DFT results

SrPdAuGa2 in P4/nmm, no. 129 / r2SCAN / bulk modulus 81 GPa